Computed values

Task: estimate the r2SCAN+rVV10 result for InHfSe2 (space group R3m, no. 160).
Answer: electric field gradient Vzz at In 12.3 ×10²¹ V/m², EFG asymmetry parameter η at the In site 0.00, magnitude of e²qQ/h at the In site 230 MHz, maximum indium nuclear quadrupole resonance (NQR) frequency 38.3 MHz, electric field gradient Vzz at Hf -7.01 ×10²¹ V/m² and EFG asymmetry parameter η at the Hf site 0.00

Task: estimate the r²SCAN result for Sr5Ca2 (space group C2/m).
Answer: electric field gradient Vzz at Ca -0.20 ×10²¹ V/m², EFG asymmetry parameter η at the Ca site 0.71, magnitude of e²qQ/h at the Ca site 0.202 MHz and maximum calcium nuclear quadrupole resonance (NQR) frequency 0.041 MHz

Task: estimate the r2SCAN+rVV10 result for LiInSnCl6 (space group P-31c).
Answer: electric field gradient Vzz at Li -0.005 ×10²¹ V/m², EFG asymmetry parameter η at the Li site 0.00, magnitude of e²qQ/h at the Li site 0.0052 MHz, maximum lithium nuclear quadrupole resonance (NQR) frequency 0.0026 MHz, electric field gradient Vzz at In 0.50 ×10²¹ V/m² and EFG asymmetry parameter η at the In site 0.00

Task: estimate the r²SCAN result for Y4NiTe (space group Pnma, no. 62).
Answer: electric field gradient Vzz at Ni 4.63 ×10²¹ V/m², EFG asymmetry parameter η at the Ni site 0.61, magnitude of e²qQ/h at the Ni site 18.1 MHz, maximum nickel nuclear quadrupole resonance (NQR) frequency 9.62 MHz, electric field gradient Vzz at Te -12.0 ×10²¹ V/m² and EFG asymmetry parameter η at the Te site 0.51